When Cs2Sn2W3O12 (space group P213) is calculated with HSE06, the calculated min. direct gap is 4.72 eV and the calculated fundamental gap including spin–orbit effects is 4.56 eV.
When ScAuSi (scandium gold silicide) (space group Pnma, #62) is calculated with r2SCAN, the calculated Eg is 0.00 eV.
When Ag8Zn2Ga intermetallic (space group C2/m, #12) is calculated with r2SCAN, the mass per unit volume is 9.70 g/cc, the energy above the convex hull of competing phases is 22 meV/atom, the atomization energy per atom is 2.62 eV atom⁻¹ and the DOS at EF is 0.26 per eV per atom.
We ran r2SCAN with HSE06 band edges on a F_O center in Ca3WO6 (calcium tungsten oxide) (space group R-3, #148) (at (0.03, 0.19, 0.4), Wyckoff 18f) (remark: further charges may be stable) and found that its (0/+) donor level above the valence band is 3.63 eV and its donor ionization energy (0/+) is 1.24 eV.
When a Sc_Mo center in molybdenite (MoS2) (space group P63/mmc, #194) is calculated with DD-RSH-CAM (remark: further charges may be stable), the acceptor ionization energy (-/0) is 0.12 eV, the (-/0) acceptor level below the conduction band is 1.35 eV, the (2-/-) double acceptor level above the valence band is 0.96 eV and the (2-/-) double acceptor level below the conduction band is 0.51 eV.
We ran r2SCAN on CuAuZnAl intermetallic (space group F-43m, #216) and found that its n(Cu 3d) per atom summed over filled states is 9.8, its EF-referenced center of mass of the occupied Cu 3d partial DOS is -3.75 eV, its n(Au 5d) per atom summed over filled states is 9.6, its EF-referenced center of mass of the occupied Au 5d partial DOS is -6.20 eV, its n(Zn 3d) per atom summed over filled states is 10 and its EF-referenced center of mass of the occupied Zn 3d partial DOS is -8.23 eV.
When Cs2UI6 (space group Fm-3m) is calculated with r2SCAN+U, the formation energy from the elements is -1.48 eV atom⁻¹.
We ran PBEsol on a (001) slab of Re2Al intermetallic (space group I4/mmm, #139) and found that its surface energy is 2.98 J/m².
When Fe16IrAu intermetallic (space group C2/m, #12) is calculated with r2SCAN, the total magnetic moment per atom is 2.43 μB per atom.
We ran LDA on AuSn intermetallic (space group R-3m, #166) and found that its calculated Eg is 0.00 eV. Experimentally, AuSn (B8_1, P63/mmc) has a band gap of 0 eV (a metal, no gap).
We ran r2SCAN on La4InGe2 (lanthanum indium germanide) (space group I-42d, #122) and found that its La 5d PDOS at EF (states/eV/La atom) is 0.84, its La 4f PDOS at EF (states/eV/La atom) is 0.11, its In 5s PDOS at EF (states/eV/In atom) is 0.017, its In 5p PDOS at EF (states/eV/In atom) is 1.60, its Ge 4s PDOS at EF (states/eV/Ge atom) is 0.024 and its Ge 4p PDOS at EF (states/eV/Ge atom) is 0.57.
We ran HSE06 on a randomly substituted solid solution of BaxCa1−xMoO4 (x = 0.9) (space group I41/a, #88) and found that its conduction band edge near k = (0.38, 0.36, 1) relative to the VBM is 5.62 eV.